SiGe in Iba2 by GFN1-xTB (tight binding) => volume of the conventional unit cell 340.6 Å³, number of formula units Z 8
AuAsSe₄ in C2/c by r2SCAN => unit cell volume (Z = 4) 674.2 Å³
Ti2PdFeZn2In2 in P-4m2 by r2SCAN+rVV10 (remark: doubtful) => cell volume 126.2 Å³, number of atoms in the cell 8
lanthanum titanium tin oxide LaTiSnO₆ in I-4 by MACE-MPA-0 (machine-learned potential) => unit cell volume (18 atoms) 251.0 Å³
rubidium sodium molybdenum oxide RbNaMoO₄ in P2₁ by r2SCAN => volume of the conventional unit cell 260.1 Å³, number of formula units Z 2
Cu₂SrGeS₄ in I-42m by HSE06 => volume of the conventional unit cell 330.1 Å³, number of formula units Z 2, volume per atom 20.63 Å³
Hg2S in Pn-3m by LAK => unit-cell volume (6 atoms) 236.2 Å³, volume per atom 39.37 Å³
C15 YRh₂ by MS2 => unit cell volume 417.8 Å³, number of atoms in the cell 24
ScGe₂BiS₅ in R3m by optPBE-vdW => volume of the unit cell (hexagonal axes) 646.7 Å³, number of formula units Z 3
gadolinium cobalt carbide GdCoC in P4₂/mmc by r2SCAN => cell volume 93.96 Å³, number of formula units Z 2, volume per atom 15.66 Å³
Ti-W-Ir compound TiW₂Ir in P4₂/mmc by PET-OMat-S (machine-learned potential) => unit cell volume (Z = 2) 125.7 Å³
cobalt iron ruthenium sulfide Co₂FeRuS₅ in I-4 by r2SCAN+rVV10 => unit cell volume (144 atoms) 2246 Å³
Sc2Pd3Pt in R-3m by SevenNet-l3i5 (machine-learned potential) => unit cell volume (hexagonal axes) 316.3 Å³, number of formula units Z 3
Hf4Mn2Fe5Co in C2/m by MACE-MPA-0 (machine-learned potential) => unit-cell volume 340.6 Å³, number of atoms in the cell 24
SbGa4P3As2 in R3m by GFN1-xTB (tight binding) => unit cell volume (hexagonal axes, 30 atoms) 721.2 Å³
manganese gallium oxide Mn₂GaO₆ in Pbcn by r2SCAN => unit cell volume (Z = 4) 335.2 Å³
Li-Al-Cu compound LiAlCu₆ in P4/mmm by SevenNet-l3i5 (machine-learned potential) => cell volume 98.20 Å³, number of atoms in the cell 8
cadmium selenide CdSe in P4₂/mnm by MACE-MPA-0 (machine-learned potential) => unit-cell volume 253.1 Å³, number of atoms in the cell 8
tin silicide Sn₃Si₇ in R3m by r2SCAN => cell volume V (hexagonal axes) 728.0 Å³, number of formula units Z 3
half-Heusler ScPtSb by r2SCAN+rVV10 => cell volume 253.7 Å³, number of formula units Z 4, volume per atom 21.14 Å³
cadmium indium chromium oxide CdInCrO₄ in Imma by r2SCAN+U => conventional cell volume (28 atoms) 353.9 Å³
BiSb₃S₂Se₂Te₂ in Cm by r2SCAN+D3(BJ) => volume of the unit cell 571.6 Å³, number of formula units Z 2
zirconium arsenide ZrAs₂ in Pnma by r2SCAN+rVV10 => cell volume (12 atoms) 228.4 Å³
HfPtSi in P63mc by PBEsol => unit cell volume 99.29 Å³, number of formula units Z 2